Calculated properties

Li$_{2}$GeF$_{6}$ (lithium hexafluorogermanate) [P4$_{2}$/mnm, #136], As on the Ge site, in the growth regime where the defect forms most readily by r2SCAN with HSE06 band edges (remark: further charges may be stable) → formation energy with the Fermi level at midgap 0.34 eV
ordered Mg$_{0.5}$Cd$_{0.5}$Te [P3m1, #156], Mg on the Cd site, in the growth regime where the defect forms most readily by r2SCAN+rVV10 with HSE06 band edges → formation energy with the Fermi level at midgap -0.01 eV
Ca$_{2}$GeMg$_{2}$Si [P4mm, #99], La on the Ca site, 1a (0, 0, 0), allowed μ$_{i}$ giving the lowest defect ΔH$_{f}$ by r2SCAN with HSE06 band edges → formation energy with the Fermi level at midgap 0.18 eV
La$_{4}$O$_{8}$Si [Pnma, #62], Nd on the La site, 4c site (0.01, 0.25, 0.01), most favorable growth conditions for this defect by r2SCAN with HSE06 band edges (remark: further charges may be stable) → formation energy with the Fermi level at midgap 0.00 eV